Computed values

compound & symmetry & case & observed & method & remark & result \\
\hline
Ba$_{2}$Se$_{3}$ & No. 36 & $\mathrm{Se_{i}}^{×}$ defect, 30-atom cell & - & HSE & - & maximum host-atom displacement Δr$_{max}$ 1.183 Å \\
Ce$_{2}$TeS$_{2}$ & No. 164 & - & - & r²SCAN+rVV10 & - & conduction-band density-of-states effective mass 6.2 m_0; effective density of states in the conduction band at 300 K 3.9e+20 cm⁻³; spacing of the two lowest conduction bands in the spin channel of the CBM 0.11 eV; effective mass of holes 4.9 m_0; m$_{dh}$* 3.2 m_0; effective density of states in the valence band at 300 K 1.4e+20 cm⁻³ \\
KCuPdO2 & Imma & - & - & r²SCAN shifted to the HSE06 gap & - & direct-transition absorption onset at α = 1 × 10⁴ cm⁻¹ 3.22 eV; calculated absorption edge offset above E$_{g}$ 0.52 eV; direct-transition absorption onset at α = 10 × 10⁴ cm⁻¹ 3.29 eV; absorption coefficient at 589 nm from direct transitions 0.00 per μm; ideal PCE at 0.5 μm absorber thickness (direct transitions only) 2.2 % \\
Ir$_{3}$Cu & No. 166 & - & - & r²SCAN & - & real part ε$_{1}$ of the complex permittivity for 633 nm light -28; imaginary part of the dielectric function at 633 nm 31 \\
MgSnO3 & R3c & Li on Mg's site & - & r²SCAN with HSE06 band edges & further charges may be stable & number of unpaired electrons in the 0 charge state 1; number of unpaired electrons in the -1 charge state 0.00 \\
La$_{3}$Y$_{2}$Hf$_{5}$N$_{10}$ & No. 12 & - & - & GGA-PBEsol & - & surface energy weighted by Wulff facet area fractions 1.18 J/m2; percentage area of the main crystallographic form in the equilibrium habit 65 %; flatness of the Wulff polyhedron 1.08; Wulff shape elongation 1.04; equilibrium morphology sphericity 0.80; energy of formation of a 5 nm nanocrystal -1.630 eV/atom \\
MgSeO$_{3}$ & No. 62 & $\mathrm{O_{i}}$ defect & - & r²SCAN with HSE06 band edges & - & number of unpaired electrons in the +2 charge state 0.00; number of unpaired electrons in the 0 charge state 0.00; number of unpaired electrons in the -1 charge state 1; number of unpaired electrons in the -2 charge state 0.00 \\
Ga$_{2}$Te$_{3}$ & No. 70 & on the lattice of Sc2Te3 & unstrained Ga2Te3 (sphalerite type, F-43m): band gap = 1.1 eV & r²SCAN & - & calculated band gap E$_{g}$ 0.0 eV \\
LiMn3F7 & Cmcm & - & - & r²SCAN+U & - & conduction-band density-of-states effective mass 0.56 m_0; effective density of states in the conduction band at 300 K 1.1e+19 cm⁻³; spacing of the two lowest conduction bands in the spin channel of the CBM 1.10 eV; effective mass of holes 11 m_0; m$_{dh}$* 9.6 m_0; effective density of states in the valence band at 300 K 7.4e+20 cm⁻³ \\
Mg$_{2}$InVO$_{6}$ & No. 146 & - & - & GW (G0W0 from HSE06) & - & calculated band gap E$_{g}$ 3.9 eV \\
MgMo$_{2}$Si$_{2}$ & No. 127 & (100) facet, 9.9 Å film & - & r²SCAN & - & E$_{surf}$ 2.6 J/m2 \\
AgCr$_{3}$O$_{8}$ & No. 12 & - & - & r²SCAN+U & - & enthalpy of formation -1.6 eV/atom \\